Calculated properties

| Compound | Symmetry | Theory | Formation energy [eV/atom] |
|---|---|---|---|
| Y₂Co₃Al₁₄ | P6₃/mmc | r2SCAN meta-GGA | -0.44 |
| Ti6PdZn | Pm-3 | optB88-vdW | -0.25 |